Formula & Space group & Method & Remark & Formation energy per atom [eV/atom] \\
\hline
CdO$_{8}$Pb$_{2}$U & Pmmm & r2SCAN meta-GGA & - & -1.76 \\
Ir4Bi3SbSe4 & R3 & BLYP & doubtful: it includes the strain energy of another functional's geometry & -0.07 \\